Calculated properties

* SnPt8Ba3 (R3m, no. 160): r²SCAN principal component of the electric field gradient at the tin site -12.1 ×10²¹ V/m², ηQ(Sn) 0.00
* Cu2Na2B12O21 (C2/c, no. 15): r²SCAN+U energy above hull (E_hull) 3 meV per atom, density ρ 2.74 g cm⁻³
* Bi2O2S (bismuth oxysulphide) (C2/c, no. 15): HSE calculated direct band gap 2.24 eV, calculated Eg (with SOC) 1.83 eV, calculated lowest direct bandgap including spin-orbit interaction 1.90 eV
* a-O75W25, substitutional phosphorus impurity at the oxygen site (P_O), mean over sites: HSE (remark: this method failed its lab check; a learned potential made the glass; the carrier often lies away from the defect) charge-state transition level (0/+1) referenced to the VBM 3.25 eV, charge-state transition level (0/+1) under the CBM 0.52 eV
* SnHfGe2O7 (C2, no. 5): r²SCAN energy separation ΔE to the next valence band 1.68 eV
* LiGeBiS3 (P3m1): GAM elastic stiffness c44 -27.49 GPa
* In4MnCdS8 (P-4, no. 81): r²SCAN+rVV10 electron DOS effective mass 0.25 m_e, effective density of states in the conduction band at 300 K 3.1e+18 cm⁻³, energy separation to the next conduction band of the same spin 0.81 eV, effective mass of a hole (m*h) 4.2 m_e, valence band DOS mass 6.0 m_e, NV (300 K) 3.7e+20 cm⁻³
* CdAg2GeS4 (Pna21, no. 33), (100) surface, terminated by AgCdS2 over GeS: r²SCAN surface energy σ 0.28 J/m^2